K2AgNbO4 (I-4, No. 82) by r2SCAN meta-GGA => electron mass m* in the basal (ab) plane 0.78 m_0, electron effective mass along c 0.87 m_0
Cs2TlAsF6 (Fm-3m, No. 225) by r2SCAN meta-GGA => Cs 5p PDOS per atom integrated over occupied states 5.9, occupied Cs 5p band centre relative to the VBM -8.39 eV, Tl 6s PDOS per atom integrated over occupied states 1.8, occupied Tl 6s band centre relative to the VBM -3.94 eV, Tl 6p PDOS per atom integrated over occupied states 0.5, occupied Tl 6p band centre relative to the VBM -5.43 eV